With DFT-r2SCAN, we obtain for AgAuAl (Cmcm) an interband contribution to ε2 at 3 eV of 10 and an interband contribution to ε2 at 5 eV of 3.3.
Calculations on P-3m1 MgCl2(0001) on P41212 MgAs4(100) with r²SCAN+rVV10 with HSE06 band edges yield a valence band offset (film relative to the substrate) of -4.27 eV and a conduction band offset (film relative to the substrate) of 1.33 eV.
Calculations on Be on ZnTe(001) with DFT-r2SCAN yield an interface energy of 1.54 J m⁻².
Calculations on Mg5AgAu3 (P63/mcm) with DFT-r2SCAN yield a real part of the dielectric function at 633 nm of -24 and an absorptive part ε2 of the complex permittivity for 633 nm light of 10.
Calculations on Sc2TiVO6 (R3) with r²SCAN+U yield an elastic stiffness constant C15 of -8.7 GPa.
With DFT-r2SCAN, we obtain for KNaSmNbO5 (P4/nmm) a conduction-band effective mass of 0.87 mₑ.
Calculations on an Y–vacancy defect pair (Y_{Zr}–Vac_{O}) in monoclinic zirconium(IV) oxide (P21/c) with DFT-HSE06 yield a complex binding energy (positive if bound) for EF at midgap of 0.63 eV, a complex binding energy (positive if bound) for EF at the CBM of -0.27 eV and a complex binding energy (positive if bound) for neutral defects of 3.97 eV.
With r²SCAN+U, we obtain for NiGaF6 (R-3) a conduction-band effective mass of 23.00 mₑ.
With DFT-r2SCAN, we obtain for SnZr3CGe3 (P3m1) an average volume per atom of 20.9 Å3/atom.
With r²SCAN+rVV10, we obtain for Cs3ScSb2 (Ibam) an enthalpy of formation of -0.79 eV per atom.
With r²SCAN with HSE06 band edges, we obtain for a F substitutional on S (F_{S}) in ordered CuGaSe0.5S1.5 (C2) (growth environment most conducive to this defect, lattice site 4c (0.25, 0.24, 0.25)) an energy of defect formation with the Fermi level at the gap centre of 1.58 eV.
With PBEsol with spin–orbit coupling, we obtain for RhIrAl2 (Fm-3m) a superconducting critical temperature Tc at μ* = 0.10 of 0.00 K and a superconducting critical temperature Tc at μ* = 0.16 of 0.00 K.
With DFT-HSE06, we obtain for FeTi2O5 (Cmcm) a theoretical energy band gap of 2.03 eV.
With DFT-r2SCAN, we obtain for FrCOF3 (P21/c) an average volume per atom of 19.4 Å3/atom.
Calculations on BaMnSi2S6 (C2/c) with DFT-r2SCAN yield an enthalpy of formation of -1.18 eV per atom.
Calculations on La2Pd4As3P (P-4m2) with DFT-r2SCAN yield an average volume per atom of 19.3 Å3/atom.
With DFT-PBEsol, we obtain for CuGeNO (Pmc21) (remark: without LO-TO splitting) a highest Γ-point phonon frequency of 876 cm⁻¹.
With r²SCAN+U, we obtain for CrGeWO6 (P42nm) (evaluated at temperature T = 600 K) a κL ∥ a (within one 100 nm grain) of 6.9 W/(m K), a b-axis lattice thermal conductivity of a single 100 nm grain of 6.9 W/(m K) and a lattice thermal conductivity along the c axis within a single 100 nm grain of 6.3 W/(m K).
Calculations on MgGaAlTe4 (I-4) (temperature: 300) with Boltzmann equation in PET-MAD, on a structure that the potential relaxed and DFT didn't yield an orientationally averaged κph at room temperature from the BTE with MLIP force constants of 5.26 W/(m K), a MLIP-BTE lattice thermal conductivity κL in the best-conducting direction at room temperature of 6.51 W/(m K), a κL along the lowest-κ direction at room temperature (MLIP, BTE) of 4.64 W/(m K), a MLIP-based Boltzmann-transport lattice thermal conductivity anisotropy (highest/lowest direction) at room temperature of 1.40, a MLIP-BTE average κ_lat at room temperature with no isotope scattering of 5.40 W/(m K) and an avg. phonon linewidth/frequency (300 K, BTE, ML potential) of 0.88 %.
With HSE06 with spin–orbit coupling, we obtain for CB electrons in TlCl2 (I41/a) a thermopower at room temperature for a doping level of 1e+18 cm⁻³ of -629 μV/K, a thermopower at room temperature for a doping level of 1e+19 cm⁻³ of -431 μV/K, a thermopower at room temperature for a doping level of 1e+20 cm⁻³ of -239 μV/K and a thermopower at room temperature for a doping level of 1e+21 cm⁻³ of -80 μV/K.
With DFT-r2SCAN, we obtain for MoPd3Pt3 (P63/m) an average volume per atom of 15.1 Å3/atom.
With DFT-PBEsol, we obtain for Ba2Sn3O8 (C2/m) (-0.75% biaxial strain parallel to (001)) an average volume per atom of 16.0 Å3/atom.
Calculations on Fe3Ru (P4/mmm) with DFT-r2SCAN yield an absorption cross section per unit volume of a small sphere in water from 400 to 700 nm of 11 μm²/μm³ and an absorption cross section per unit volume of a small sphere in water from 700 to 1350 nm of 4.1 μm²/μm³.
Calculations on CaFeO2Cl (C2/m) with r²SCAN+U yield a one-dimensional rms displacement of Ca atoms at 298 K of 0.096 angstrom, a one-dimensional rms displacement of Fe atoms at 298 K of 0.080 angstrom, a one-dimensional rms displacement of O atoms at 298 K of 0.088 angstrom and a one-dimensional rms displacement of Cl atoms at 298 K of 0.116 angstrom.